Computed values

germanium selenide (P6_3mc, hexagonal) | PBEsol | conventional cell volume (4 atoms): 108.6 Å³
CuIn2AsTe2 (I-4m2, tetragonal) | r2SCAN | volume of the unit cell: 356.5 Å³ | number of formula units Z: 2
Ti2MoGe2 (P4/mbm, tetragonal) | SevenNet-0 (machine-learned potential) | unit-cell volume: 158.8 Å³ | number of atoms in the cell: 10
LaPd2As2 (P4/mmm) | PET-OMat-S (machine-learned potential) | unit cell volume (5 atoms): 100.1 Å³ | volume per atom: 20.02 Å³
Mg4IrCu (I422, tetragonal) | BEEF-vdW | cell volume: 222.8 Å³ | number of atoms in the cell: 12
Ba2Bi2O5 (P2_1/c, monoclinic) | HSE06+D3 | volume of the unit cell: 320.8 Å³ | number of formula units Z: 2 | volume per atom: 17.82 Å³
Mg2MnF6 (P-31m, trigonal) | r2SCAN | unit cell volume: 103.0 Å³ | number of atoms in the cell: 9 | volume per atom: 11.45 Å³
Ac2MgFeO6 (C2/m, monoclinic) | r2SCAN+U | volume of the conventional unit cell (20 atoms): 249.4 Å³